compound, symmetry, system, experiment, functional, remark, result
calcium copper germanide CaCu6Ge2, P4/mmm, -, -, r2SCAN, -, "Re ε_r at 633 nm wavelength -7.2; optical dielectric constant (imaginary part, 633 nm) 14"
CaCuVO4(OH), P212121, -, density 3.75 g/cm³ (calciovolborthite), r2SCAN, -, density 3.92 g/cc; E_compound − E_competing phases -16 meV atom⁻¹; E_coh 5.23 eV per atom
Cr3SnO8, P2, -, -, PBEsol, -, formation energy from the elements -1.86 eV per atom
strontium manganese tantalum oxide Sr3MnTa2O9, P-3m1, -, -, r²SCAN+U, -, E_hull 0.0 meV atom⁻¹; density 6.86 g/cc; ΔE_f with SOC -3.226 eV per atom
RbTbIn2I6, R3, -, -, r²SCAN+rVV10, -, effective mass of electrons in the (001) plane 3.7 mₑ; m_e* along c 2.2 mₑ
Pb3I4Br2, R-3m, -, -, r²SCAN shifted to the HSE06 gap + spin-orbit coupling, -, index of refraction at 589 nm for light polarized perpendicular to the c-axis 2.85; n_c(589 nm) 2.65
Ga (gallium), Cmcm, -, "Ga (Cmce): band gap 0 eV (a metal, no gap)", HSE06, -, calculated electronic band gap 0.00 eV
"Fm-3m Cu(110) on R3m CsGeI3(11-20), fit 2", -, -, -, r²SCAN+rVV10 with HSE06 band edges, this method failed a lab check: a barrier's change between two metals on one substrate, Schottky barrier height for electrons 1.33 eV; Schottky barrier height for holes -0.261 eV
iron gallium oxide Fe2Ga2O5, P-3m1, spins alternating (11-20) planes, -, r2SCAN, -, electronic DOS in a window of about ±0.4 eV centered on the Fermi energy 0.256 states/eV per atom; largest local spin magnetic moment μ_spin 3.614 μB
Sn2Sb2Te5, P-3m1, p-type carriers, -, HSE06 + spin-orbit coupling, -, maximum power factor divided by relaxation time at 300 K 25 ×10¹⁰ W/(m K² s)
Ge22As24Sb22Te32 glass (at.%), -, -, -, r²SCAN with HSE06's shift, a learned potential made the glass, index of refraction (n) for 1550 nm light 4.960
intermetallic Zn15In, P-6m2, -, -, r2SCAN, -, density 7.32 g/cc
Pr2C2I, C2/c, -, -, r²SCAN+rVV10, -, V/N 23.1 Å3/atom
IrSbS4, C2/m, -, -, r²SCAN and r²SCAN+rVV10, -, static dielectric constant ε_0 14.0
intermetallic Mn2NiIr9, P4/mmm, -, -, r2SCAN, -, Mn-3d N(E_F) per eV per Mn atom 0.60; Ni-3d N(E_F) per eV per Ni atom 0.59; Ir-5d N(E_F) per eV per Ir atom 0.91
intermetallic LaMg9Zn3, C2/m, -, -, r2SCAN, -, mean La Bader volume 28.5 Å³; mean Mg Bader volume 11.6 Å³; mean Zn Bader volume 45.5 Å³